| Crystal | Space group | Case | Functional | Remark | Result |
|---|---|---|---|---|---|
| MgSn(BO3)2 | R-3 | Sn-on-Mg antisite | HSE06 hybrid DFT | further charges may be stable | (2+/0) defect level above the top of the valence band 3.91 eV; (2+/0) defect level below the bottom of the conduction band 1.93 eV |
| orthorhombic distrontium silicide | - | N-on-Si substitution | DD-RSH-CAM | - | (+/0) defect level above the top of the valence band 0.58 eV; (+/0) defect level below the bottom of the conduction band 0.18 eV |
| RbGe3As3 | Pnma | S-on-As substitution, direct coordinates 0.12 0.25 0.42, Wyckoff symbol 4c | HSE06 hybrid DFT | - | (+/-) defect level above the top of the valence band 0.85 eV; (+/-) defect level below the bottom of the conduction band 0.37 eV |
| NdMoO4Br | P-1 | O vacancy defect, 2i site at (0.18, 0.51, 0.46) | DD-RSH-CAM | 4f levels left out | (2+/+) defect level above the top of the valence band 1.69 eV; (2+/+) defect level below the bottom of the conduction band 2.61 eV |
| TiSn7O16 | Immm | interstitial Sn | DD-RSH-CAM | further charges may be stable | (4+/3+) defect level above the top of the valence band 2.84 eV; (4+/3+) defect level below the bottom of the conduction band 1.73 eV; (+/0) defect level above the top of the valence band 4.56 eV; (+/0) defect level below the bottom of the conduction band 0.02 eV |
| Rb2Li2SiO4 | P-1 | Al on Si's site | HSE06 hybrid DFT | - | (+/0) defect level above the top of the valence band 0.50 eV; (+/0) defect level below the bottom of the conduction band 5.23 eV; (0/-) defect level above the top of the valence band 1.35 eV; (0/-) defect level below the bottom of the conduction band 4.38 eV |
| Y2S3 | Pnma | interstitial Li | HSE06 hybrid DFT | - | (+/0) defect level above the top of the valence band 1.43 eV; (+/0) defect level below the bottom of the conduction band 0.02 eV |
| m-zirconia | - | La-on-Zr substitution complexed with a Ga-on-Zr substitution | PBE0 | the host may rearrange around Ga_Zr–La_Zr(0) | (0/2-) defect level above the top of the valence band 1.99 eV |